r²SCAN+rVV10 predicts that Ba7Al4Sb9 (space group Pmmn) has a unit cell volume (40 atoms) of 1413 Å³.

r²SCAN+rVV10 gives CsCuO2F4 (space group C2/m) a cell volume V (16 atoms) of 280.6 Å³ and a volume per atom of 17.54 Å³.

Stillinger-Weber (force field) predicts that CdZnS2 (space group P-4m2) has a unit cell volume (4 atoms) of 88.63 Å³.

r²SCAN+rVV10 predicts that Mg2HfBr6 (space group P3m1) has a unit cell volume of 228.1 Å³, a number of formula units Z of 1 and a volume per atom of 25.34 Å³.

PET-OMat-S (machine-learned potential) predicts that Au2NiAg (space group F-43m) has a volume of the conventional unit cell of 259.4 Å³ and a number of formula units Z of 4.

r²SCAN gives B (space group P42/nnm) a unit cell volume of 385.0 Å³, a number of atoms in the cell of 50 and a volume per atom of 7.700 Å³.

GGA-PBE predicts that HfTi2C3 (space group C2/m) has a cell volume of 265.2 Å³ and a number of formula units Z of 4.

r²SCAN+D4 predicts that PbTaSe2 (space group P-6m2) has a unit cell volume (Z = 1) of 96.92 Å³ and a volume per atom of 24.23 Å³.

r²SCAN predicts that MnFe6Al3 (space group P2_1/m) has a unit-cell volume of 250.6 Å³, a number of formula units Z of 2 and a volume per atom of 12.53 Å³.

r²SCAN+rVV10 predicts that NbWPt2Te8 (space group Pmm2) has a cell volume V of 314.7 Å³ and a number of formula units Z of 1.

r²SCAN+rVV10 gives TiSbSe3 (space group Pnma) a volume of the unit cell (20 atoms) of 489.6 Å³ and a volume per atom of 24.48 Å³.

GGA-PBEsol gives K3RbZnP2 (space group R3m) a unit cell volume (hexagonal axes, 21 atoms) of 721.5 Å³ and a volume per atom of 34.36 Å³.